## MgHg2Be2ZnS6 (Cm)
SevenNet-0 (machine-learned potential) results
conventional cell volume (24 atoms): 492.8 Å³

## ScB4N5 (R3m)
PBEsol results
conventional cell volume (hexagonal axes): 214.9 Å³
number of formula units Z: 3

## BaLaPS (P4/nmm)
r2SCAN+rVV10 results
conventional cell volume: 240.0 Å³
number of formula units Z: 2

## AlSc4InN6 (P3m1)
r2SCAN results
conventional cell volume (12 atoms): 132.9 Å³

## LuAlTa2N4O2 (Fmm2)
PBEsol results
conventional cell volume (40 atoms): 482.7 Å³

## CsAcTe2 (R-3m)
PET-OMat-S (machine-learned potential) results
conventional cell volume (hexagonal axes, 12 atoms): 563.8 Å³
volume per atom: 46.98 Å³

## HfNbC (R3m)
PBEsol results
conventional cell volume (hexagonal axes, Z = 3): 133.5 Å³

## Bi3Ni2TaO9 (P21/c)
r2SCAN+U results
conventional cell volume (Z = 4): 750.6 Å³